First-principles data

Na<sub>2</sub>YBiTe<sub>3</sub>Se [Pm], +2% biaxial strain parallel to (010), zero out-of-plane strain | r2SCAN | lowest optical phonon at the zone centre (negative if imaginary) 46.52 cm⁻¹ | mean electronic relative permittivity 8.002 | long-wavelength refractive index (mean over directions) 2.829
ZrPdSi(10-10) [P-62m], 5.7 Å thin film | r2SCAN | mean distance to the nearest neighbour 2.595 Å | distance between the film's outermost nuclei 4.521 Å | shortest distance between two atoms 2.525 Å
KCeMgBr<sub>6</sub> [P-31c] | r²SCAN+U | field gradient Vzz (K) -0.29 ×10²¹ V/m² | field gradient's asymmetry (K) 0.00 | quadrupole coupling size (K) 0.424 MHz | highest NQR line (K) 0.212 MHz | field gradient Vzz (Mg) -0.113 ×10²¹ V/m² | field gradient's asymmetry (Mg) 0.00
AlAs, interstitial tantalum (Ta<sub>i</sub>) diffusion, charge state +2, unpaired electrons: 3 | RPA+ on r²SCAN's orbitals (remark: If the spin changes on the way, to 1 unpaired electrons, the barrier in r2SCAN could be as low as 2.27 eV; If the spin changes on the way, to 1 unpaired electrons, the barrier in HSE06 could be as low as 2.34 eV) | migration barrier (in all three dimensions) 2.56 eV
Zn2TeS [Cm], F on S's site, site 2a at 0.92 0 0.28 | r²SCAN with HSE06 band edges | zero phonon line (electron capture at charge 0) 1.16 eV | relaxation energy (electron capture at charge 0) 0.97 eV | mean phonon energy (electron capture at charge 0) 16 meV | lower bound on the Huang Rhys factor (electron capture at charge 0) 61.8 | classical barrier to nonradiative capture (electron capture at charge 0) 0.01 eV
ZnAl<sub>2</sub>Se<sub>3</sub>S [P1] | r2SCAN | energy above hull 6 meV/atom | cohesive energy 3.78 eV/atom | density 3.94 g/cm³
C10H6Br2N2O4 [P-1] | HSE06+D3 | volume 12.7 Å³ per atom
La<sub>2</sub>AuGa<sub>3</sub>Al<sub>4</sub> [P-4m2] | r2SCAN | reflectance (450 nm) 57 % | reflectance (550 nm) 60 % | reflectance (633 nm) 61 % | reflectance (650 nm) 61 %
GaIrS<sub>3</sub> [P2<sub>1</sub>/m], temperature: 300 K | r²SCAN+rVV10 | lattice thermal conductivity within one 100 nm grain (a) 5.3 W/(m K) | lattice thermal conductivity within one 100 nm grain (b) 17 W/(m K) | lattice thermal conductivity within one 100 nm grain (c) 0.71 W/(m K)
Hf<sub>3</sub>Fe<sub>2</sub>In [P4/mmm] | PET-OMat-S (machine-learned potential) (remark: without LO-TO splitting) | top optical phonon 232 cm⁻¹
CePdBi [F-43m] | r²SCAN+rVV10 and HSE06 (remark: signs depend on the cell's orientation) | piezoelectric stress coefficient (e14) 0.16 C/m²
FeAg<sub>2</sub>Cu [P4/mmm] | LDA | density of states within about 0.2 eV of the Fermi level 0.669 states/eV per atom | mean Fermi velocity 4.403 10⁵ m/s | spin polarisation near the Fermi level -54.67 % | largest spin moment on one atom 2.724 μB
Ni3Ti-type HfPd<sub>3</sub>, n-type conduction | HSE06 + SOC | Seebeck coefficient at 900 K (doping 1e+18 per cm³) 6 μV/K | Seebeck coefficient at 900 K (doping 1e+19 per cm³) 6 μV/K | Seebeck coefficient at 900 K (doping 1e+20 per cm³) 6 μV/K | Seebeck coefficient at 900 K (doping 1e+21 per cm³) 7 μV/K
Zn<sub>3</sub>BeS<sub>4</sub>(11-20) [R3m] | r2SCAN | surface ionization energy 6.38 eV
Mg<sub>14</sub>GaSn [P-6m2] | MS-PBEl | density of states within about 0.4 eV of the Fermi level 0.404 states/eV per atom
tetragonal perovskite PbTiO<sub>3</sub>, [110], [001] shear strain component = +4.5% | HSE06 | mean distance to the nearest neighbour 1.954 Å | shortest distance from Ti to its first shell of neighbours 1.717 Å | longest distance from Ti to its first shell of neighbours 1.998 Å